Li7VN4 (I-42m)
functional: r2SCAN meta-GGA
conventional cell volume (Z = 2): 217.7 Å³

tetragonal Ti4CaBa3O10 (I4/mmm)
functional: MACE-MPA-0 (machine-learned potential)
conventional cell volume: 526.5 Å³
number of formula units Z: 2

tetragonal VBaC (P4/nmm)
functional: r2SCAN meta-GGA
conventional cell volume (18 atoms): 479.0 Å³
volume per atom: 26.61 Å³

alpha-cristobalite GeO2
functional: HISS
conventional cell volume: 188.1 Å³
number of atoms in the cell: 12

monoclinic In2ZnCu2Se5 (Cm)
functional: GGA-PBEsol
conventional cell volume (20 atoms): 474.7 Å³

ζ-Nb2O5
functional: r2SCAN meta-GGA
conventional cell volume: 338.0 Å³
number of atoms in the cell: 28
volume per atom: 12.07 Å³

tetragonal ZrSiTe (P4/nmm)
functional: r2SCAN+D3(BJ)
conventional cell volume (6 atoms): 134.0 Å³

monoclinic Pb2BaO3 (C2/c)
functional: BEEF-vdW
conventional cell volume: 551.6 Å³
number of formula units Z: 4

orthorhombic NpO3 (Pnma)
functional: r2SCAN meta-GGA
conventional cell volume: 273.0 Å³
number of atoms in the cell: 16

orthorhombic Au3Ba2Si (Pmm2)
functional: r2SCAN meta-GGA
conventional cell volume (Z = 1): 167.2 Å³

hexagonal Ti5Zr (P-6m2)
functional: EAM (force field)
conventional cell volume (Z = 1): 112.8 Å³

monoclinic Hg4STe3 (Cm)
functional: GGA-PBEsol
remark: doubtful: two programs disagree under PBEsol
conventional cell volume: 512.3 Å³
number of formula units Z: 2

L12 PdNi3 (Pm-3m)
functional: PET-OMat-S (machine-learned potential)
conventional cell volume: 47.99 Å³
number of atoms in the cell: 4
volume per atom: 12.00 Å³

trigonal Al2LuYO6 (P-3m1)
functional: GGA-PBE
conventional cell volume: 118.1 Å³
number of atoms in the cell: 10

monoclinic V4SnO12 (C2)
functional: HSE06 hybrid DFT
conventional cell volume (34 atoms): 507.6 Å³

orthorhombic GaZnTiAl (Pmmm)
functional: AM05
conventional cell volume (Z = 1): 58.68 Å³

trigonal ZnHgCdS3 (P3m1)
functional: Stillinger-Weber (force field)
conventional cell volume (Z = 1): 138.6 Å³

tetragonal Ag4Cu3 (I4/mmm)
functional: r2SCAN+rVV10
conventional cell volume: 203.4 Å³
number of formula units Z: 2

tetragonal Ni3PdLa2As4 (P-4m2)
functional: r2SCAN meta-GGA
conventional cell volume: 176.6 Å³
number of formula units Z: 1
volume per atom: 17.66 Å³

tetragonal Al2LiAgTe4 (I-4)
functional: AM05
conventional cell volume (16 atoms): 486.8 Å³

hexagonal In2PdIrMg4 (P-6m2)
functional: GGA-PBEsol
conventional cell volume (Z = 1): 154.5 Å³
volume per atom: 19.31 Å³

monoclinic PbCa3Ge2O8 (C2)
functional: HSE06 hybrid DFT
conventional cell volume (Z = 2): 408.2 Å³

hexagonal RuHfB (P-62m)
functional: optB88-vdW
conventional cell volume: 118.5 Å³
number of atoms in the cell: 9

tetragonal Na2SeCl2Br4 (I4/m)
functional: MACE-MPA-0+D3(BJ) (machine-learned potential)
conventional cell volume (18 atoms): 516.3 Å³
volume per atom: 28.68 Å³

tetragonal LiRbTe (P4/nmm)
functional: r2SCAN meta-GGA
conventional cell volume (6 atoms): 195.5 Å³
volume per atom: 32.59 Å³

Mo2GaB2 (Cmmm)
functional: r2SCAN meta-GGA
conventional cell volume (10 atoms): 110.6 Å³

cubic NiSb (Fm-3m)
functional: rSCAN
conventional cell volume: 141.8 Å³
number of formula units Z: 4

Co5Ge2B (I4/mcm)
functional: r2SCAN meta-GGA
conventional cell volume: 341.4 Å³
number of atoms in the cell: 32

Mn8Ge (I4/mmm)
functional: PET-OMat-S (machine-learned potential)
conventional cell volume (Z = 2): 201.7 Å³

LaRh2P2 (I4/mmm)
functional: r2SCAN meta-GGA
conventional cell volume: 166.0 Å³
number of atoms in the cell: 10
volume per atom: 16.60 Å³

hexagonal ScCeH2Br4 (P-6m2)
functional: r2SCAN+rVV10
conventional cell volume: 175.0 Å³
number of formula units Z: 1
volume per atom: 21.88 Å³

rhombohedral HTaO3 (R3c)
functional: GGA-PBE
conventional cell volume (hexagonal axes, Z = 6): 274.4 Å³